DFT results

| compound | space group | case | theory | remark | result |
|---|---|---|---|---|---|
| Li2 Pb1 S4 Si1 | I-42m | - | r²SCAN shifted to the HSE06 gap + spin-orbit coupling | - | calculated absorption onset relative to the band gap 0.08 eV; photon energy at which the direct absorption coefficient reaches 10 μm⁻¹ 2.70 eV; 589 nm absorption coefficient due to k-conserving transitions 0.00 per μm; ideal PCE at 0.5 μm absorber thickness (direct transitions only) 16.9 % |
| Ag3 As2 In1 O8 | C2/m | - | r2SCAN | - | closest As–O contact distance 1.68 Å; closest In–O contact distance 2.16 Å; closest Ag–O contact distance 2.25 Å |
| YMnW2O8 | P2 | - | r²SCAN+U | the magnetic order is undecided | net magnetic moment μ 0.3 Bohr magnetons per atom |
| B1 Cr1 N1 O1 | Pmc2_1 | absolute temperature 600 K | r2SCAN | - | 3rd-order/2nd-order force ratio in percent for thermal displacements with classical statistics 17; Γ_4ph as a percentage of Γ_total for heat-carrying phonons 10; 100 × κC/(κP + κC) 4 |